Computed values

Ba2P7Cl (P21/m, #11), CB electrons by HSE06 + spin-orbit coupling → Seebeck coefficient at 600 K (doping 1e+18 per cm³) -594 μV/K, Seebeck coefficient at 600 K (doping 1e+19 per cm³) -396 μV/K, Seebeck coefficient at 600 K (doping 1e+20 per cm³) -210 μV/K, Seebeck coefficient at 600 K (doping 1e+21 per cm³) -76 μV/K
Ca5GeSe6 (C2/m, #12), CB electrons by r2SCAN + spin-orbit coupling → Seebeck coefficient at 600 K (doping 1e+18 per cm³) -593 μV/K, Seebeck coefficient at 600 K (doping 1e+19 per cm³) -395 μV/K, Seebeck coefficient at 600 K (doping 1e+20 per cm³) -206 μV/K, Seebeck coefficient at 600 K (doping 1e+21 per cm³) -57 μV/K
Ni2SrS4 (P21/m, #11), valence-band holes by r2SCAN + spin-orbit coupling (remark: The undoped crystal's own electrons and holes change the coefficient by 10 μV/K or more up to 10¹⁹ per cm³ at 600 K and up to 10²⁰ at 900 K, and the second set's often at heavier doping and lower temperature too. Those values, of which some even have their sign reversed, hang on the gap, and on giving electrons and holes the same relaxation time. r2SCAN usually makes a gap too narrow) → Seebeck coefficient at 600 K (doping 1e+18 per cm³) -65 μV/K, Seebeck coefficient at 600 K (doping 1e+19 per cm³) 576 μV/K, Seebeck coefficient at 600 K (doping 1e+20 per cm³) 406 μV/K, Seebeck coefficient at 600 K (doping 1e+21 per cm³) 211 μV/K
Zn5Al2S8 (I-4m2), electrons by r2SCAN + spin-orbit coupling → Seebeck coefficient at 600 K (doping 1e+18 per cm³) -403 μV/K, Seebeck coefficient at 600 K (doping 1e+19 per cm³) -214 μV/K, Seebeck coefficient at 600 K (doping 1e+20 per cm³) -85 μV/K
Sr6YScB6O18 (R-3, #148), valence-band holes by r2SCAN + spin-orbit coupling (remark: The holes are so heavy that they may hop rather than move in bands, which the calculation assumes) → Seebeck coefficient at 600 K (doping 1e+18 per cm³) 814 μV/K, Seebeck coefficient at 600 K (doping 1e+19 per cm³) 616 μV/K, Seebeck coefficient at 600 K (doping 1e+20 per cm³) 417 μV/K, Seebeck coefficient at 600 K (doping 1e+21 per cm³) 216 μV/K
Sn2Ag3Ge3P6 (I-43m, #217), valence-band holes by r2SCAN + spin-orbit coupling (remark: The undoped crystal's own electrons and holes change the coefficient by 10 μV/K or more up to 10¹⁸ per cm³ at 300 K, up to 10²⁰ at 600 K and up to 10²⁰ at 900 K, and the second set's often at heavier doping and lower temperature too. Those values, of which some even have their sign reversed, hang on the gap, and on giving electrons and holes the same relaxation time. r2SCAN usually makes a gap too narrow. HSE06 gives these bands a gap of 0.49 eV) → Seebeck coefficient at 600 K (doping 1e+18 per cm³) -88 μV/K, Seebeck coefficient at 600 K (doping 1e+19 per cm³) 103 μV/K, Seebeck coefficient at 600 K (doping 1e+20 per cm³) 260 μV/K, Seebeck coefficient at 600 K (doping 1e+21 per cm³) 64 μV/K
TeSe2O6 (P21/c), electrons by HSE06 + spin-orbit coupling → Seebeck coefficient at 600 K (doping 1e+18 per cm³) -540 μV/K, Seebeck coefficient at 600 K (doping 1e+19 per cm³) -346 μV/K, Seebeck coefficient at 600 K (doping 1e+20 per cm³) -184 μV/K, Seebeck coefficient at 600 K (doping 1e+21 per cm³) -92 μV/K
CdIn2S4 (Fd-3m), holes by HSE06 + spin-orbit coupling → Seebeck coefficient at 600 K (doping 1e+18 per cm³) 788 μV/K, Seebeck coefficient at 600 K (doping 1e+19 per cm³) 590 μV/K, Seebeck coefficient at 600 K (doping 1e+20 per cm³) 391 μV/K, Seebeck coefficient at 600 K (doping 1e+21 per cm³) 194 μV/K
BiY3O7 (Cmcm, #63), valence-band holes by HSE06 + spin-orbit coupling → Seebeck coefficient at 600 K (doping 1e+18 per cm³) 684 μV/K, Seebeck coefficient at 600 K (doping 1e+19 per cm³) 486 μV/K, Seebeck coefficient at 600 K (doping 1e+20 per cm³) 292 μV/K, Seebeck coefficient at 600 K (doping 1e+21 per cm³) 121 μV/K
Au2O3 (Fdd2), holes by r2SCAN + spin-orbit coupling (remark: The undoped crystal's own electrons and holes change the coefficient by 10 μV/K or more up to 10¹⁸ per cm³ at 900 K, and the second set's often at heavier doping and lower temperature too. Those values hang on the gap, and on giving electrons and holes the same relaxation time. r2SCAN usually makes a gap too narrow. HSE06 gives these bands a gap of 2.47 eV) → Seebeck coefficient at 600 K (doping 1e+18 per cm³) 775 μV/K, Seebeck coefficient at 600 K (doping 1e+19 per cm³) 576 μV/K, Seebeck coefficient at 600 K (doping 1e+20 per cm³) 379 μV/K, Seebeck coefficient at 600 K (doping 1e+21 per cm³) 187 μV/K
K2CuAs (Cmcm), holes by r2SCAN + spin-orbit coupling (remark: The undoped crystal's own electrons and holes change the coefficient by 10 μV/K or more up to 10¹⁸ per cm³ at 900 K, and the second set's often at heavier doping and lower temperature too. Those values hang on the gap, and on giving electrons and holes the same relaxation time. r2SCAN usually makes a gap too narrow. HSE06 gives these bands a gap of 1.87 eV) → Seebeck coefficient at 600 K (doping 1e+18 per cm³) 754 μV/K, Seebeck coefficient at 600 K (doping 1e+19 per cm³) 556 μV/K, Seebeck coefficient at 600 K (doping 1e+20 per cm³) 360 μV/K, Seebeck coefficient at 600 K (doping 1e+21 per cm³) 175 μV/K
Sn2SiF8 (C2/m, #12), valence-band holes by HSE06 + spin-orbit coupling → Seebeck coefficient at 600 K (doping 1e+18 per cm³) 783 μV/K, Seebeck coefficient at 600 K (doping 1e+19 per cm³) 584 μV/K, Seebeck coefficient at 600 K (doping 1e+20 per cm³) 386 μV/K, Seebeck coefficient at 600 K (doping 1e+21 per cm³) 186 μV/K
BiMgSr2P (Cmc21, #36), valence-band holes by r2SCAN + spin-orbit coupling (remark: The undoped crystal's own electrons and holes change the coefficient by 10 μV/K or more up to 10¹⁸ per cm³ at 900 K, and the second set's often at heavier doping and lower temperature too. Those values hang on the gap, and on giving electrons and holes the same relaxation time. r2SCAN usually makes a gap too narrow. HSE06 gives these bands a gap of 0.95 eV) → Seebeck coefficient at 600 K (doping 1e+18 per cm³) 458 μV/K, Seebeck coefficient at 600 K (doping 1e+19 per cm³) 269 μV/K, Seebeck coefficient at 600 K (doping 1e+20 per cm³) 129 μV/K, Seebeck coefficient at 600 K (doping 1e+21 per cm³) 52 μV/K
BaZnSi (P63/mmc), holes by HSE06 + spin-orbit coupling → Seebeck coefficient at 600 K (doping 1e+19 per cm³) 0 μV/K, Seebeck coefficient at 600 K (doping 1e+21 per cm³) 12 μV/K
zircon-type HoAsO4, CB electrons by r2SCAN + spin-orbit coupling → Seebeck coefficient at 600 K (doping 1e+18 per cm³) -483 μV/K, Seebeck coefficient at 600 K (doping 1e+19 per cm³) -288 μV/K, Seebeck coefficient at 600 K (doping 1e+20 per cm³) -118 μV/K
Ba3GeO (Pnma), electrons by HSE06 + spin-orbit coupling → Seebeck coefficient at 600 K (doping 1e+18 per cm³) -460 μV/K, Seebeck coefficient at 600 K (doping 1e+19 per cm³) -304 μV/K, Seebeck coefficient at 600 K (doping 1e+20 per cm³) -151 μV/K, Seebeck coefficient at 600 K (doping 1e+21 per cm³) -59 μV/K
Ba2YInSe5 (Cmc21), electrons by r2SCAN + spin-orbit coupling → Seebeck coefficient at 600 K (doping 1e+18 per cm³) -433 μV/K, Seebeck coefficient at 600 K (doping 1e+19 per cm³) -244 μV/K, Seebeck coefficient at 600 K (doping 1e+20 per cm³) -102 μV/K
CuPtPS2 (Cmc21), electrons by HSE06 + spin-orbit coupling → Seebeck coefficient at 600 K (doping 1e+18 per cm³) -665 μV/K, Seebeck coefficient at 600 K (doping 1e+19 per cm³) -476 μV/K, Seebeck coefficient at 600 K (doping 1e+20 per cm³) -290 μV/K, Seebeck coefficient at 600 K (doping 1e+21 per cm³) -133 μV/K
Ca2Ba2P2Se (I4/mmm, #139), CB electrons by r2SCAN + spin-orbit coupling (remark: The undoped crystal's own electrons and holes change the coefficient by 10 μV/K or more up to 10¹⁹ per cm³ at 900 K, and the second set's often at heavier doping and lower temperature too. Those values hang on the gap, and on giving electrons and holes the same relaxation time. r2SCAN usually makes a gap too narrow. HSE06 gives these bands a gap of 1.00 eV) → Seebeck coefficient at 600 K (doping 1e+18 per cm³) -486 μV/K, Seebeck coefficient at 600 K (doping 1e+19 per cm³) -300 μV/K, Seebeck coefficient at 600 K (doping 1e+20 per cm³) -132 μV/K
Cs2GeF6 (Fm-3m, #225), CB electrons by r2SCAN + spin-orbit coupling → Seebeck coefficient at 600 K (doping 1e+18 per cm³) -518 μV/K, Seebeck coefficient at 600 K (doping 1e+19 per cm³) -322 μV/K, Seebeck coefficient at 600 K (doping 1e+20 per cm³) -142 μV/K
Al4SrO7 (Pmn21, #31), valence-band holes by HSE06 + spin-orbit coupling (remark: The holes are so heavy that they may hop rather than move in bands, which the calculation assumes) → Seebeck coefficient at 600 K (doping 1e+18 per cm³) 800 μV/K, Seebeck coefficient at 600 K (doping 1e+19 per cm³) 602 μV/K, Seebeck coefficient at 600 K (doping 1e+20 per cm³) 404 μV/K, Seebeck coefficient at 600 K (doping 1e+21 per cm³) 208 μV/K
PrP5 (P21/m), holes by r2SCAN + spin-orbit coupling (remark: The undoped crystal's own electrons and holes change the coefficient by 10 μV/K or more up to 10¹⁸ per cm³ at 300 K, up to 10²⁰ at 600 K and up to 10²⁰ at 900 K, and the second set's often at heavier doping and lower temperature too. Those values, of which some even have their sign reversed, hang on the gap, and on giving electrons and holes the same relaxation time. r2SCAN usually makes a gap too narrow. In the DFT code and without spin-orbit coupling, HSE06 gives these bands a gap of 0.53 eV) → Seebeck coefficient at 600 K (doping 1e+18 per cm³) -36 μV/K, Seebeck coefficient at 600 K (doping 1e+19 per cm³) 71 μV/K, Seebeck coefficient at 600 K (doping 1e+20 per cm³) 199 μV/K, Seebeck coefficient at 600 K (doping 1e+21 per cm³) 86 μV/K
InN2H5F2 (P21/c, #14), valence-band holes by r2SCAN + spin-orbit coupling → Seebeck coefficient at 600 K (doping 1e+18 per cm³) 724 μV/K, Seebeck coefficient at 600 K (doping 1e+19 per cm³) 526 μV/K, Seebeck coefficient at 600 K (doping 1e+20 per cm³) 328 μV/K, Seebeck coefficient at 600 K (doping 1e+21 per cm³) 128 μV/K
Ge2Sb2Se5 (P-3m1), holes by HSE06 + spin-orbit coupling → Seebeck coefficient at 600 K (doping 1e+20 per cm³) 55 μV/K, Seebeck coefficient at 600 K (doping 1e+21 per cm³) 22 μV/K